Calculated properties

BrOPr in P4/nmm, Se_Br by r2SCAN+rVV10 with HSE06 band edges -> number of unpaired electrons (q = +3) 0.00, number of unpaired electrons (q = +1) 2, number of unpaired electrons (q = 0) 1, number of unpaired electrons (q = -1) 0.00
Al2CaTe4 in P4/nbm, Te_Al, site 2d at 0.75 0.25 0.5 by r2SCAN+rVV10 with HSE06 band edges -> number of unpaired electrons (q = +1) 0.00, number of unpaired electrons (q = 0) 1, number of unpaired electrons (q = -1) 0.00, number of unpaired electrons (q = -3) 0.00
B-O5Ta2 in C2/c, Zn_Ta by r2SCAN with HSE06 band edges (remark: further charges may be stable) -> number of unpaired electrons (q = +2) 1, number of unpaired electrons (q = +1) 0.00, number of unpaired electrons (q = -3) 0.00
delafossite AgRhO2 in R-3m, interstitial Rh by r2SCAN with HSE06 band edges -> number of unpaired electrons (q = +3) 2, number of unpaired electrons (q = +1) 2, number of unpaired electrons (q = 0) 1, number of unpaired electrons (q = -1) 0.00
AlLiTe2 in I-42d, Ni_Li by r2SCAN+rVV10 with HSE06 band edges (remark: further charges may be stable) -> number of unpaired electrons (q = +1) 2, number of unpaired electrons (q = 0) 1, number of unpaired electrons (q = -1) 0.00
Pd3Se8Ta2 in Pbam, Ti_Ta by r2SCAN with HSE06 band edges -> number of unpaired electrons (q = 0) 1, number of unpaired electrons (q = -1) 0.00
MgCdSi2As4 in I-4, Si on Mg's site by r2SCAN with HSE06 band edges -> number of unpaired electrons (q = +2) 0.00, number of unpaired electrons (q = +1) 1, number of unpaired electrons (q = 0) 0.00
ScI3 in R-3, Zn on Sc's site by r2SCAN+rVV10 with HSE06 band edges (remark: further charges may be stable) -> number of unpaired electrons (q = 0) 1, number of unpaired electrons (q = -1) 0.00